First-principles data

When LaCuO3 in P4/mbm is calculated with HSE, the calculated least direct gap is 2.27 eV.